Computed values

Within r²SCAN+rVV10, NaHgI (I4/mmm, No. 139) is found to have an E_hull of 103 meV per atom, a cohesive energy (E_coh) of 1.99 eV/atom, a Fermi-level density of states of 0.06 per eV per atom, a band value of the electronic specific heat coefficient of 0.45 mJ/(mol K²), a ρ_calc of 6.16 g cm⁻³ and a formation energy per atom including spin-orbit coupling of -0.856 eV/atom.